First-principles data

InB5N3P3 (Amm2, No. 38) was studied in rVV10, where its conventional cell volume equals 382.7 Å³ and its number of atoms in the cell equals 24.
Within DFT-PBEsol, Nb5Te4 (I4/m, No. 87) is found to have a conventional cell volume (Z = 2) of 382.4 Å³.
PdSn(BO3)2 (P-1) was studied in DFT-r2SCAN, where its volume of the unit cell (10 atoms) equals 105.2 Å³ and its volume per atom equals 10.52 Å³.
Within DFT-PBEsol, BaCuAs (P-6m2) is found to have a unit-cell volume (3 atoms) of 72.36 Å³.